First-principles data

r2SCAN shifted to the HSE06 gap + SOC run on Rb8I3BrCl4 [R-3m] finished: index of refraction at 589 nm for light polarized perpendicular to the c-axis = 1.65, refractive index nc at 589 nm = 1.66
DFT (r2SCAN) run on Sc2VFe3 [P63/mmc] finished: net magnetic moment μ = 0.4 μB per atom
DFT (r2SCAN) run on LaIr2 on InGaP2(110) finished: interface energy = -0.02 J m⁻²
r2SCAN+rVV10 run on a-Si9C59H32 (at.%, 2.151 g/cm3) (remark: a learned potential made the glass; this method failed its lab check; its conductivities tend to be low) finished: thermal conductivity at 300 K from Allen-Feldman theory = 1.05 W m⁻¹ K⁻¹, thermal diffusivity (300 K) = 0.556 mm²/s